Calculated properties

According to DFT-r2SCAN, GaAl2Mg in I-4m2, No. 119 has a volume of the conventional unit cell of 137.9 Å³ and a number of atoms in the cell of 8.

At the SevenNet-l3i5 (machine-learned potential) level, A15 GaV3 in Pm-3n, No. 223 shows a unit cell volume of 109.7 Å³, a number of atoms in the cell of 8 and a volume per atom of 13.71 Å³.

At the DFT-HSE06 level, GaFe7 in Fm-3m, No. 225 shows a unit cell volume of 411.0 Å³ and a number of formula units Z of 4.

At the DFT-r2SCAN level, Li3As in Fm-3m, No. 225 shows a cell volume of 227.8 Å³, a number of atoms in the cell of 16 and a volume per atom of 14.24 Å³.

At the r2SCANh level, Ti2Bi2O7 in P3_1, No. 144 shows a conventional cell volume (66 atoms) of 852.1 Å³.

At the r2SCAN+rVV10 level, GaBe2KCl6 in C2/c, No. 15 shows a volume of the conventional unit cell of 919.6 Å³ and a number of atoms in the cell of 40.

At the r2SCAN+rVV10 level, Au2Se in R-3m shows a unit cell volume (hexagonal axes, 18 atoms) of 456.5 Å³.

At the DFT-HSE06 level, Ca4O3F2 in C2/m shows a cell volume V (Z = 2) of 276.5 Å³.

According to DFT-r2SCAN, Co2CrCa4C5 in C2/m, No. 12 has a volume of the unit cell of 388.3 Å³ and a number of formula units Z of 2.

At the DFT-r2SCAN level, ordered Cd0.5Hg0.25Mg0.25S in Pmm2, No. 25 shows a cell volume V (8 atoms) of 198.5 Å³.

At the DFT-r2SCAN level, In3Mo2Sb in Fmm2, No. 42 shows a conventional cell volume of 512.8 Å³ and a number of formula units Z of 4.

According to DFT-r2SCAN, Ir3Cr in Cmcm, No. 63 has a conventional cell volume (16 atoms) of 215.7 Å³.

At the r2SCAN+D4 level, Au3AsSe4 in I-42m, No. 121 shows a conventional cell volume of 404.6 Å³ and a number of atoms in the cell of 16.

According to DFT-PBEsol, InBa2SbO6 in P4/mmm, No. 123 has a volume of the conventional unit cell (10 atoms) of 143.3 Å³ and a volume per atom of 14.33 Å³.

According to DFT-PBEsol, matlockite-type SrFBr in P4/nmm, No. 129 has a cell volume V of 127.6 Å³, a number of formula units Z of 2 and a volume per atom of 21.27 Å³.

At the r2SCAN+rVV10 level, ReO3F in P2/c, No. 13 shows a cell volume V (30 atoms) of 405.3 Å³ and a volume per atom of 13.51 Å³.